Calculated properties

We ran DFT (PBE) on Hf$_{2}$Ni$_{7}$ intermetallic (space group C2/m, monoclinic) and found that its net magnetic moment per formula unit is 0.00 μB. When cesium copper titanium telluride (CsCuTiTe$_{3}$) (space group Cmcm, orthorhombic) is calculated with r²SCAN+rVV10, the net magnetic moment is 0.00 μB per formula unit. We ran HISS on GdNiAl intermetallic (space group P$\bar{6}$2m, hexagonal) and found that its magnetic moment per formula unit is 7.38 μB. We ran r2SCAN meta-GGA on strontium calcium oxide (SrCa$_{4}$O$_{5}$) (space group I4/m, tetragonal) and found that its total magnetic moment is 0.00 μB/formula unit. We ran r2SCAN meta-GGA on zirconium palladium phosphide (ZrPdP) (space group P6$_{3}$/mmc, hexagonal) and found that its net magnetic moment is 0.00 μB per formula unit. When rubidium tin chloride (Rb$_{2}$SnCl$_{6}$) (space group Fm$\bar{3}$m, cubic) is calculated with r²SCAN+rVV10, the net moment is 0.00 μB per formula unit. When BaPt intermetallic (space group Fm$\bar{3}$m, cubic) is calculated with r2SCAN meta-GGA, the total spin moment is 0.00 μB per formula unit. When Gd2Lu3Pb3 (space group P63/mcm) is calculated with r2SCAN meta-GGA, the magnetic moment is 0.00 μB per formula unit.